Simulation summary

Ga2Sn2Bi (I4/mmm) by GGA-PBEsol => unit cell volume (Z = 2) 245.3 Å³
TaBeB (P-6m2) by r²SCAN => cell volume V (3 atoms) 29.67 Å³
K3MoO4 (P-1, #2) by r²SCAN+U => unit cell volume 276.6 Å³, number of formula units Z 2, volume per atom 17.29 Å³
Pt4GeSi (C2/m, #12) by GGA-PBEsol => volume of the conventional unit cell 189.6 Å³, number of formula units Z 2, volume per atom 15.80 Å³
ordered SrZr0.5Ti0.5O3 (I4/m, #87) by rigid-ion Morse (force field) => unit cell volume 261.9 Å³, number of atoms in the cell 20
N2H8ThW6S20Br14 (P-1, #2) by HSE06+D3 => volume of the conventional unit cell 1127 Å³, number of formula units Z 1
SnSCNF (Pnma, #62) by rev-vdW-DF2 => unit cell volume 390.0 Å³, number of formula units Z 4
Ag3SbO4 (P4122) by r²SCAN+rVV10 => cell volume 438.4 Å³, number of atoms in the cell 32
Mg2LuZn4 (I4/mmm, #139) by GGA-PBEsol => unit-cell volume 244.2 Å³, number of atoms in the cell 14, volume per atom 17.44 Å³
LuB12 (Fm-3m, #225) by GGA-PBEsol => unit-cell volume (Z = 4) 407.7 Å³, volume per atom 7.840 Å³
Hf2Ti4In3 (C2/m, #12) by r²SCAN+D3(BJ) => unit cell volume (18 atoms) 347.2 Å³
LaCuP (P-6m2, #187) by LDA => cell volume (3 atoms) 56.76 Å³
Mn3Fe2F12 (P2/c, #13) by r²SCAN+U => unit-cell volume 423.6 Å³, number of formula units Z 2
In4N3As (Pmm2, #25) by GGA-PBE => conventional cell volume 150.3 Å³, number of formula units Z 1
Ta2Nb2CN3 (P-3m1, #164) by r²SCAN => volume of the unit cell (Z = 1) 88.30 Å³
MgHfIrIn (F-43m) by HSE => cell volume V 282.1 Å³, number of atoms in the cell 16